DFT results

sapphire (Al<sub>2</sub>O<sub>3</sub>), H interstitial neighboring a Si substitutional on Al by HSE06 → binding energy of the complex (> 0 is attractive) for Fermi energy at the valence band edge -0.37 eV, binding energy of the complex (> 0 is attractive) for Fermi energy at mid-gap -0.37 eV, binding energy of the complex (> 0 is attractive) for neutral defects 3.28 eV
zinc blende InP (No. 216), P vacancy defect neighboring a N substitutional on P by HSE06 → binding energy of the complex (> 0 is attractive) for (N<sub>P</sub>–Vac<sub>P</sub>)<sup>3+</sup> from N<sub>P</sub><sup>0</sup> + Vac<sub>P</sub><sup>3+</sup> 0.13 eV, binding energy of the complex (> 0 is attractive) for (N<sub>P</sub>–Vac<sub>P</sub>)<sup>+</sup> from N<sub>P</sub><sup>0</sup> + Vac<sub>P</sub><sup>+</sup> 0.09 eV, binding energy of the complex (> 0 is attractive) for (N<sub>P</sub>–Vac<sub>P</sub>)<sup>-</sup> from N<sub>P</sub><sup>0</sup> + Vac<sub>P</sub><sup>-</sup> 0.20 eV